First-principles data

| crystal | space group | case | functional | ZT_max (p-type, T = 600 K, κph scaled from 300 K) |
|---|---|---|---|---|
| Bi2Si3O9 | P63/m | - | derived from AMSET without the carriers' screening of phonons (r²SCAN's bands fitted to HSE06's, with spin-orbit coupling), and from the phonons' Boltzmann equation (r²SCAN) | 0.074 |
| CdAsP | I212121 | temperature: 300 | derived from AMSET without the carriers' screening of phonons (r²SCAN's bands fitted to HSE06's, with spin-orbit coupling), and from the phonons' Boltzmann equation (r²SCAN) | 0.53 |